Simulation summary

crystal, space group, method, result
RbV₂Br₆, "C2/m, no. 12", r2SCAN+U+rVV10, mean Bader charge (Rb) 0.87 e; mean Bader charge (V) 1.51 e; mean Bader charge (Br) -0.65 e
ScIrSb, F-43m, r2SCAN, mean Bader charge (Sc) 1.63 e; mean Bader charge (Ir) -1.64 e; mean Bader charge (Sb) 0.01 e
K₂NaCaCl₅, "Cmc2₁, no. 36", r2SCAN+rVV10, mean Bader charge (K) 0.86 e; mean Bader charge (Na) 0.87 e; mean Bader charge (Ca) 1.60 e; mean Bader charge (Cl) -0.84 e
tetragonal cesium azide, "I4/mcm, no. 140", r2SCAN, mean Bader charge (Cs) 0.88 e; mean Bader charge (N) -0.29 e